Calculated properties

We ran r²SCAN+rVV10 on P4mm BaTiO3(100) on P4/nmm BiOI(001) and found that its work of separation is 0.416 J m⁻², its shortest film–substrate distance is 3.15 Å and its interface dipole potential step ΔV is 0.842 eV.
When P4/mmm NbRu(101) on R-3m PdCoO2(0001), fit 3 is calculated with r²SCAN+rVV10, the work of separation is 5.47 J m⁻², the shortest film–substrate distance is 2.48 Å and the work function of NbRu minus that of PdCoO2 is -0.00239 eV.
We ran r²SCAN+rVV10 on Fm-3m YP(100) on I-43d Th3P4(100) (remark: this method failed a lab check: work of separation) and found that its work of separation is 1.18 J m⁻².
We ran r²SCAN+rVV10 on P-3m1 BaMg2Sb2(0001) on Pm-3m BaSnO3(100) and found that its work of separation is 1.96 J m⁻², its shortest film–substrate distance is 2.02 Å and its interface dipole potential step ΔV is 0.240 eV.
When TiAl(001) [P4/mmm]/Cr5B3(001) [I4/mcm], coincidence cell 4 is calculated with r²SCAN+rVV10, the work of separation is 6.76 J m⁻², the shortest film–substrate distance is 2.40 Å and the work function of TiAl minus that of Cr5B3 is -0.783 eV.
We ran r²SCAN+rVV10 on Ag(100) [Fm-3m]/CdSe(100) [F-43m] (remark: this method failed a lab check: work of separation) and found that its work of separation is 0.86 J m⁻².
When I4/m Zr5Te4(110) on P31c Si3N4(10-10) is calculated with r²SCAN+rVV10 (remark: this method failed a lab check: work of separation), the work of separation is 1.60 J m⁻².
When Al(100) [Fm-3m]/Ir2Si(001) [Pnma] is calculated with r²SCAN+rVV10, the work of separation is 3.94 J m⁻², the shortest film–substrate distance is 2.39 Å and the work function of Al minus that of Ir2Si is -0.848 eV.
When MoO3(100) [Pnma]/Sm2O2Te(102) [I4/mmm] is calculated with r²SCAN+rVV10, the work of separation is 0.84 J m⁻², the shortest film–substrate distance is 2.29 Å and the interface dipole potential step ΔV is 3.53 eV.
We ran r²SCAN+rVV10 on Pnma NiGe(101) on Fm-3m NiSi2(111) and found that its work of separation is 2.55 J m⁻², its shortest film–substrate distance is 2.20 Å and its work function of NiGe minus that of NiSi2 is 0.09 eV.
We ran r²SCAN+rVV10 on MnGa(001) [P4/mmm]/AlAs(110) [F-43m] (remark: this method failed a lab check: work of separation) and found that its work of separation is 2.08 J m⁻².
When DyCl3(001) [Cmcm]/HfS3(001) [P21/m] is calculated with r²SCAN+rVV10, the work of separation is 0.20 J m⁻², the shortest film–substrate distance is 3.41 Å and the interface dipole potential step ΔV is 0.06 eV.
When Nb4N5(100) [I4/m]/Au(100) [Fm-3m] is calculated with r²SCAN+rVV10, the work of separation is 1.86 J m⁻², the shortest film–substrate distance is 2.40 Å and the work function of Nb4N5 minus that of Au is -1.95 eV.
We ran r²SCAN+rVV10 on MoO3(100) [Pnma]/LaOS(110) [Cmce] and found that its work of separation is 0.53 J m⁻², its shortest film–substrate distance is 2.42 Å and its interface dipole potential step ΔV is 2.81 eV.
We ran r²SCAN+rVV10 on Hf(0001) [P63/mmc]/Pt2B(0001) [P63/mmc] and found that its work of separation is 5.15 J m⁻², its shortest film–substrate distance is 2.59 Å and its work function of Hf minus that of Pt2B is -1.00 eV.
We ran r²SCAN+rVV10 on Cu(100) [Fm-3m]/InBO3(10-14) [R-3c] (remark: this method failed a lab check: work of separation) and found that its work of separation is 1.15 J m⁻².
We ran r²SCAN+rVV10 on CaSnO3(10-14) [R-3]/ZnSiAs2(110) [I-42d], coincidence cell 2 and found that its work of separation is 1.51 J m⁻², its shortest film–substrate distance is 1.67 Å and its interface dipole potential step ΔV is -0.505 eV.
We ran r²SCAN+rVV10 on Au(111) [Fm-3m]/TbPO4(110) [I41/amd] (remark: this method failed a lab check: work of separation) and found that its work of separation is 0.613 J m⁻².
When Ni2In3(10-10) [P-3m1]/Ca5P3O12F(11-20) [P63/m] is calculated with r²SCAN+rVV10 (remark: this method failed a lab check: work of separation), the work of separation is 0.75 J m⁻².
When Sn(110) [I41/amd]/Y5Ge3(10-10) [P63/mcm] is calculated with r²SCAN+rVV10, the work of separation is 2.27 J m⁻², the shortest film–substrate distance is 2.75 Å and the work function of Sn minus that of Y5Ge3 is 1.54 eV.
When Th2N2Te(103) [I4/mmm]/BaZrO3(110) [Pm-3m] is calculated with r²SCAN+rVV10, the work of separation is 1.69 J m⁻², the shortest film–substrate distance is 2.15 Å and the interface dipole potential step ΔV is 0.287 eV.
When MgAu(110) [Pm-3m]/TaN(100) [Fm-3m] is calculated with r²SCAN+rVV10, the work of separation is 1.88 J m⁻², the shortest film–substrate distance is 2.35 Å and the work function of MgAu minus that of TaN is 1.09 eV.
We ran r²SCAN+rVV10 on CaSnO3(010) [Pnma]/CuGaS2(101) [I-42d] and found that its work of separation is 0.795 J m⁻², its shortest film–substrate distance is 1.87 Å and its interface dipole potential step ΔV is -0.920 eV.
When HfO2(101) [P42/nmc]/RbErS2(0001) [R-3m] is calculated with r²SCAN+rVV10, the work of separation is 0.203 J m⁻², the shortest film–substrate distance is 3.01 Å and the interface dipole potential step ΔV is 0.634 eV.